Simulation summary

Crystal; Symmetry; Theory; Remark; Result
Nb-Ir-Cu-Al compound NbIrCuAl; F-43m; PBEsol; -; "unit cell volume (16 atoms) 230.9 Å³; volume per atom 14.43 Å³"
PtTeSe; P21; r2SCAN+D3; -; "unit cell volume 151.3 Å³; number of atoms in the cell 6"
Cd3PbS4 (cadmium lead sulfide); Cmmm; PET-OMat-S (machine-learned potential); -; unit cell volume (16 atoms) 357.9 Å³
Nb2Sb3S5; P-6m2; vdW-DF-cx; -; "unit cell volume 213.9 Å³; number of formula units Z 1"
Co-Pd compound Co4Pd; Immm; MACE-MPA-0 (machine-learned potential); -; unit cell volume (10 atoms) 119.8 Å³
Nb-Cd compound Nb4Cd3; I4/mmm; PBEsol; -; "unit cell volume 265.2 Å³; number of atoms in the cell 14"
AgPtSb; F-43m; rSCAN; -; "unit cell volume 252.2 Å³; number of formula units Z 4; volume per atom 21.01 Å³"
ordered Zn0.5Hg0.5S0.25Se0.25Te0.5; Fmm2; PET-OMAD-S (machine-learned potential); -; "unit cell volume (32 atoms) 872.7 Å³; volume per atom 27.27 Å³"
ZnMn4O8 (zinc manganese oxide); R-3m; r2SCAN; -; unit cell volume (hexagonal axes, Z = 3) 431.7 Å³
Ta-V-Mo compound TaV2Mo5; I4/mmm; PET-OMat-S (machine-learned potential); -; "unit cell volume 247.3 Å³; number of atoms in the cell 16"
K2TlAsI6; R3; MS-PBEl; -; "unit cell volume (hexagonal axes) 1408 Å³; number of formula units Z 3"
PaBeGe (protactinium beryllium germanide); P4/nmm; r2SCAN; -; unit cell volume (6 atoms) 106.0 Å³
ZrTi2SnS8 (zirconium titanium tin sulfide); C2/m; PBE+D3(BJ); -; unit cell volume (Z = 2) 485.5 Å³
Ti2Ta3W; P-1; r2SCAN; -; "unit cell volume (Z = 2) 207.4 Å³; volume per atom 17.28 Å³"
LiThCuP2 (lithium thorium copper phosphide); Pnma; LDA; -; unit cell volume (20 atoms) 332.4 Å³
SiCl3Br; Pmn21; MACE-MPA-0+D3(BJ) (machine-learned potential); -; unit cell volume (10 atoms) 323.0 Å³
BaLaFeO4; I4mm; PBEsol; doubtful; "unit cell volume 194.1 Å³; number of formula units Z 2; volume per atom 13.86 Å³"
Li4CdP2 (lithium cadmium phosphide); P3m1; r2SCAN+rVV10; -; "unit cell volume (Z = 1) 116.4 Å³; volume per atom 16.63 Å³"
SiNCl; Pmmn; r2SCAN+D4; -; "unit cell volume 95.94 Å³; number of atoms in the cell 6; volume per atom 15.99 Å³"
Mg3PtSi3Ge2; P-62m; PET-OMAD-S (machine-learned potential); -; "unit cell volume (9 atoms) 152.7 Å³; volume per atom 16.97 Å³"
ordered Mo0.25W0.75Te2; Pm; HSE06+D3(BJ); -; unit cell volume (12 atoms) 282.5 Å³
Ta48Ge15S; P1; r2SCAN; -; "unit cell volume 1099 Å³; number of atoms in the cell 64"
NaH3Se2O6; P21/c; optB88-vdW; -; unit cell volume (Z = 2) 282.0 Å³
SbGaP2; R3m; PBEsol; -; "unit cell volume (hexagonal axes, 12 atoms) 302.2 Å³; volume per atom 25.18 Å³"
SnSi4 (tin silicide); C2/m; GFN1-xTB (tight binding); -; "unit cell volume 472.3 Å³; number of formula units Z 4"
RbAlTi3O8 (rubidium aluminum titanium oxide); Cm; r2SCAN; -; "unit cell volume 297.7 Å³; number of formula units Z 2"
TiRuBr6 (titanium ruthenium bromide); P-31m; rev-vdW-DF2; -; "unit cell volume (8 atoms) 216.5 Å³; volume per atom 27.06 Å³"
LiTaRuSn; F-43m; PET-MAD-S 1.6+D3(BJ) (machine-learned potential); -; "unit cell volume 243.8 Å³; number of formula units Z 4; volume per atom 15.24 Å³"
Zr3Si (zirconium silicide); P42/n; r2SCAN; -; unit cell volume (32 atoms) 661.7 Å³
KCdP (potassium cadmium phosphide); P63/mmc; GAM; -; unit cell volume (6 atoms) 176.1 Å³
Tm-Hg compound TmHg; Pm-3m; PET-OMat-S (machine-learned potential); -; unit cell volume (2 atoms) 49.58 Å³
ordered Mg0.75Zn0.25O; P4/mmm; PBE+D3; -; "unit cell volume 76.13 Å³; number of atoms in the cell 8"